First-principles data

## Sn3Ge6Si in R3m
HISS results
unit cell volume (hexagonal axes, 30 atoms): 765.9 Å³

## Au2 Bi1 P1 Sr2 in Amm2
PET-OMat-S (machine-learned potential) results
volume of the conventional unit cell: 329.8 Å³
number of formula units Z: 2

## TaSiC2 in P63mc
MACE-MPA-0 (machine-learned potential) results
cell volume: 99.78 Å³
number of atoms in the cell: 8

## Zn4Se3S in P-43m
r²SCAN results
volume of the conventional unit cell: 175.4 Å³
number of formula units Z: 1
volume per atom: 21.92 Å³

## Al2 Bi1 Sb1 in I-42d
revPBE0 results
volume of the conventional unit cell (Z = 4): 495.8 Å³

## cubic perovskite SrZrO3
PBE results
unit cell volume (5 atoms): 72.77 Å³
volume per atom: 14.55 Å³

## C2 Hf1 N2 Ti3 in Cmmm
r²SCAN-L results
cell volume: 167.1 Å³
number of formula units Z: 2
volume per atom: 10.44 Å³

## RuPt5 in P4/mmm
r²SCAN results
unit-cell volume (Z = 1): 89.90 Å³

## Nb1 W3 in Pm-3n
r²SCAN results
unit cell volume (Z = 2): 133.5 Å³

## Ca2Rh3Al9 in Cmcm
r²SCAN results
cell volume V: 943.6 Å³
number of formula units Z: 4
volume per atom: 16.85 Å³

## Hf1 N4 Ta3 in P4/mmm
MACE-MPA-0 (machine-learned potential) results
cell volume: 89.68 Å³
number of atoms in the cell: 8
volume per atom: 11.21 Å³

## Br4 Cs1 Fr1 Pd1 in C2/m
r²SCAN+rVV10 results
unit cell volume (Z = 4): 1020 Å³